Crystal & Symmetry & Theory & Result \\
\hline
rock-salt lead sulfide & - & RPBE & unit cell volume 225.8 Å³; number of atoms in the cell 8 \\
orthorhombic ordered Ga$_{0.75}$Al$_{0.25}$P & Pmm2, #25 & CHGNet 0.3.0 (machine-learned potential) & unit cell volume (8 atoms) 166.6 Å³; volume per atom 20.82 Å³ \\
orthorhombic Ta$_2$VPt & Ama2, #40 & DFT-r2SCAN & conventional cell volume 259.2 Å³; number of atoms in the cell 16 \\
rhombohedral Au$_4$Cu & R-3m, #166 & DFT-PBE & unit cell volume (hexagonal axes) 253.7 Å³; number of formula units Z 3 \\